Computed values

Crystal & Space group & experiment & Functional & Result \\
\hline
orthorhombic Bi$_2$O$_3$ & P2$_1$2$_1$2$_1$ & Bi2O3 (P21/c): heat capacity 113.8 J/(mol K) (298 K) & a learned potential, harmonic, at constant volume, without any electrons' part, on a structure that the potential relaxed and DFT didn't & harmonic heat capacity at 298 K by a learned potential 105.5 J/(mol K) \\
monoclinic Sr$_6$Ga$_2$RuO$_{12}$ & C2/m & - & DFT (r2SCAN) & 50 K vibrational entropy 34 J/(mol K); 100 K vibrational entropy 134 J/(mol K); 200 K vibrational entropy 338 J/(mol K); 298 K vibrational entropy 500 J/(mol K); 600 K vibrational entropy 830 J/(mol K); 1000 K vibrational entropy 1088 J/(mol K) \\
trigonal VTi$_2$S$_3$Se$_3$ & P3m1 & - & PBEsol+DMFT & Sommerfeld constant 18.936 mJ/(mol K²) \\
orthorhombic Ti$_2$Zn$_3$In$_3$ & Pmmm & - & DFT (r2SCAN) & energy above the hull (EAH) 25 meV per atom; cohesion energy 2.82 eV atom⁻¹; electronic density of states at the Fermi level N(E$_F$) 0.34 per eV per atom; γ$_{bare}$ 6.40 mJ/(mol K²); D$_{calc}$ 7.54 g/cc \\
B4CuO7 & No. 63 & - & DFT (r2SCAN) & 50 K vibrational entropy 2 J/(mol K); 100 K vibrational entropy 14 J/(mol K); 200 K vibrational entropy 54 J/(mol K); 298 K vibrational entropy 102 J/(mol K); 600 K vibrational entropy 239 J/(mol K); 1000 K vibrational entropy 371 J/(mol K) \\
monoclinic Mg$_6$AuZn$_5$ & P2/m & - & DFT (r2SCAN) & energy above the hull (EAH) 79 meV per atom; cohesion energy 1.92 eV atom⁻¹; electronic density of states at the Fermi level N(E$_F$) 0.27 per eV per atom; γ$_{bare}$ 7.8 mJ/(mol K²); D$_{calc}$ 5.35 g/cc; SOC-corrected formation energy -0.172 eV atom⁻¹ \\
triclinic Ba$_7$Ag(BO$_3$)$_6$ & P-1 & - & DFT (r2SCAN) & 50 K vibrational entropy 90 J/(mol K); 100 K vibrational entropy 253 J/(mol K); 200 K vibrational entropy 528 J/(mol K); 298 K vibrational entropy 739 J/(mol K); 600 K vibrational entropy 1184 J/(mol K); 1000 K vibrational entropy 1558 J/(mol K) \\
orthorhombic La$_3$ZnO & Imma & - & r²SCAN+rVV10 & heat capacity C$_v$ at 50 K 58.0 J/(mol K); heat capacity C$_v$ at 100 K 90.0 J/(mol K); heat capacity C$_v$ at 200 K 111.5 J/(mol K); heat capacity C$_v$ at 298 K 118.0 J/(mol K); heat capacity C$_v$ at 600 K 123.0 J/(mol K); heat capacity C$_v$ at 1000 K 124.0 J/(mol K) \\
SrCo2GeN & Cmcm & - & PBEsol+DMFT & Sommerfeld constant 8.935 mJ/(mol K²) \\
hexagonal SrCa$_4$Al$_5$Sn & P-6m2 & - & DFT (r2SCAN) & energy above the hull (EAH) 59 meV per atom; cohesion energy 3.26 eV atom⁻¹; electronic density of states at the Fermi level N(E$_F$) 0.37 per eV per atom; γ$_{bare}$ 9.6 mJ/(mol K²); D$_{calc}$ 2.89 g/cc; SOC-corrected formation energy -0.413 eV atom⁻¹ \\
orthorhombic LuMnO$_3$ & - & - & r²SCAN+U & 50 K vibrational entropy 7.5 J/(mol K); 100 K vibrational entropy 25.5 J/(mol K); 200 K vibrational entropy 65.5 J/(mol K); 298 K vibrational entropy 101.0 J/(mol K); 600 K vibrational entropy 177.0 J/(mol K); 1000 K vibrational entropy 238.0 J/(mol K) \\
rhombohedral YSc$_2$S$_2$ & R-3m & - & DFT (r2SCAN) & energy above the hull (EAH) 38 meV per atom; cohesion energy 5.33 eV atom⁻¹; electronic density of states at the Fermi level N(E$_F$) 0.78 per eV per atom; γ$_{bare}$ 9.25 mJ/(mol K²); D$_{calc}$ 3.82 g/cc \\